{"compound": "Au3 Ho3 Sb4", "space_group": "No. 220", "method": "r²SCAN", "electron occupation of the 5p subshell per antimony atom": 3.7, "occupied Sb 5p band centre relative to the VBM [eV]": -2.74}
{"compound": "Ca6 Ir1 Sr2", "space_group": "No. 225", "method": "r²SCAN", "electron occupation of the 5d subshell per iridium atom": 9.0, "occupied Ir 5d band centre relative to EF [eV]": -2.12}